Simulation summary

| compound | space group | method | bulk elastic modulus [GPa] |
|---|---|---|---|
| Cd2 Ge1 P4 Sn1 | P1, no. 1 | PET-OMat-S+D3(BJ) (machine-learned potential) | 64 |
| Mo1 Ta1 V1 | Imma, no. 74 | DFT-r2SCAN | 231 |
| Al1 Mn1 Ni6 | P4/mmm, no. 123 | DFT-r2SCAN | 192 |
| NaCo2(SeO4)2(OH)·H2O | Cm | r2SCAN+U | 59 |
| Bi4 Ca2 In1 | I4/mmm, no. 139 | r2SCAN+rVV10 | 43 |
| CaAgF6 | P-1 | DFT-r2SCAN | 44 |
| Ba3 F1 Ga1 O4 | I4/mcm, no. 140 | DFT-r2SCAN | 83 |
| Co1 Ti1 Zn2 | Pmmn, no. 59 | DFT-r2SCAN | 129 |
| DyPt4In | F-43m | DFT-r2SCAN | 181 |
| Au1 Cu6 Zn2 | C2/m, no. 12 | DFT-r2SCAN | 149 |
| Cs6US6 | R-3 | r2SCAN+rVV10 | 24 |
| Si4 W3 Y2 | P21/c, no. 14 | DFT-r2SCAN | 176 |